Simulation summary

Crystal  Symmetry  Functional  Mean imaginary part of the interband dielectric function from 800 to 2500 nm
V3P  I-4  r2SCAN  56